First-principles data

With DFT-r2SCAN, we obtain for PdGaSn intermetallic (F-43m, no. 216) an interband contribution to ε<sub>2</sub> at 0.5 eV of 23, an interband contribution to ε<sub>2</sub> at 0.75 eV of 16, an interband contribution to ε<sub>2</sub> at 1 eV of 15, an interband contribution to ε<sub>2</sub> at 1.25 eV of 15, an interband contribution to ε<sub>2</sub> at 1.5 eV of 15 and an interband contribution to ε<sub>2</sub> at 2 eV of 25. With PBEsol+DMFT at 600 K with a fixed double counting, paramagnetic, we obtain for barium nickel nitride (Ba<sub>2</sub>Ni<sub>3</sub>N<sub>2</sub>) (Aea2, no. 41) a DMFT bandgap E<sub>g</sub> in the PM phase of 0.0 eV, a m*/m<sub>DFT</sub> from DMFT of 1.62, a γ<sub>DMFT</sub> per f.u. of 24.3 mJ/(mol K²), a maximum instantaneous local moment along a single axis (DMFT) of 1.07 μB and a largest screened local moment along one axis from paramagnetic DMFT of 0.21 μB. Calculations on zinc tin fluoride (ZnSnF<sub>4</sub>) (C2/c, no. 15) with r²SCAN shifted to the HSE06 gap yield a direct-transition absorption onset at α = 1 × 10⁴ cm⁻¹ of 4.51 eV, a calculated offset of the absorption onset above the band gap of 0.33 eV, a direct-transition absorption onset at α = 10 × 10⁴ cm⁻¹ of 5.19 eV, a direct contribution to the absorption coefficient at 589 nm of 0.00 per μm and an ideal PCE at 0.5 μm absorber thickness (direct transitions only) of 0.0 %. Calculations on a (110)-cut slab of AuAg<sub>8</sub> intermetallic (thickness ≈ 12 Å, indexed as {100} in the underlying cubic cell, Cd substituted for the outermost Ag) with DFT-HSE06 yield a calculated energy gap of 0.00 eV.